Calculated properties

When a neutral Co-on-Te antisite in CoTeBr (space group C2/m) (36-atom cell, from the pure elements) is calculated with rVV10 (remark: doubtful), the formation energy is 2.6 eV.
When a neutral Se antisite on the S site (Se_S) (site 1 of 5) in CdZn5S5Se (space group Cm) (36-atom cell, chemical potentials of the pure elements) is calculated with HSE06 (remark: doubtful: it includes the strain energy of another functional's geometry), the formation energy is 0.3 eV.
We ran r2SCAN on a neutral Ge vacancy defect (Vac_Ge) in MgMnGe (space group P4/nmm) (in the germanium-rich limit) and found that its formation energy is 2.3 eV.
We ran r2SCAN on a neutral Cu vacancy defect (Vac_Cu) in Cu2GeSe2S (space group Imm2) (in the copper-rich limit) and found that its formation energy is 0.4 eV.
When a neutral Zr antisite on the Al site (Zr_Al) in ZrCr2Al4 (space group I4/mmm) (28-atom cell, chemical potentials of the pure elements) is calculated with PBEsol, the formation energy is 1.5 eV.
We ran r²SCAN+D3(BJ) on a neutral O interstitial in Ti6IrGe2 (space group P-62m) (27-atom cell, from the pure elements) and found that its formation energy is -3.8 eV.
When a neutral Ag vacancy defect (Vac_Ag) in AgMg2GaS4 (space group I-42m) (in the silver-rich limit) is calculated with r2SCAN, the formation energy is 1.7 eV.
We ran mBEEF on a neutral Li vacancy in RbLi2F3 (space group I4/mmm) (30-atom cell, from the pure elements) (remark: doubtful: it includes the strain energy of another functional's geometry) and found that its formation energy is 6.7 eV.